Simulation summary

| crystal | symmetry | case | functional | remark | result |
|---|---|---|---|---|---|
| ordered MgSe0.5S0.5 | R-3m | (10-11) surface, terminated by a half-occupied layer of Se, with Mg beneath, from the bulk band edges | DFT-HSE06 | - | surface ionisation energy 6.2 eV |
| C13H10CdCl2N6 | P-1 | - | r²SCAN+rVV10 | - | electron band mass 2.60 m0 |
| YAu6Si2 | P4/mmm | - | DFT-r2SCAN | metallic, and in good metals electrons carry most of the heat | Wiedemann–Franz electronic thermal conductivity at 300 K 31 W m⁻¹ K⁻¹; B/G 5.36; compressional wave velocity 3.48 km s⁻¹; sound velocity vT (shear mode) 1.34 km s⁻¹; Debye-averaged speed of sound 1.52 km s⁻¹; ΘD 173 K; minimum lattice contribution to the thermal conductivity 0.50 W m⁻¹ K⁻¹ |
| CaNb(PO4)2 | C2/m | - | r²SCAN shifted to the HSE06 gap | - | principal refractive index at 589 nm (axis inclined 19° to c) 1.77; refractive index at 589 nm in a direction 11° from the b axis 1.80; refractive index at 589 nm for light polarized at 21° to a 1.85 |
| K2LiInF6 | Fm-3m | - | DFT-r2SCAN | - | convex hull distance ΔE_hull 0.0 meV atom⁻¹; crystal binding energy relative to isolated atoms 4.13 eV per atom; volumetric mass density 3.77 g/cc |
| TaRhGe | Pnma | - | r²SCAN+D4 | - | formation energy per atom -0.6 eV per atom |
| CaPb4Se3S2 | Cm | - | DFT-PBEsol | doubtful | orientationally averaged electronic relative permittivity εr,∞ 15.35; polarization-averaged long-wavelength refractive index 3.918 |
| Na6NiO4 | Cc | - | r²SCAN+U | - | closest Ni–O contact distance 1.97 Å; closest Na–O contact distance 2.28 Å |